{"compound": "Ti4NbB6", "space_group": "Cmmm", "method": "DFT (r2SCAN)", "absorption of a small sphere in water (400 to 700 nm) [μm²/μm³]": 13, "absorption of a small sphere in water (700 to 1350 nm) [μm²/μm³]": 5.0}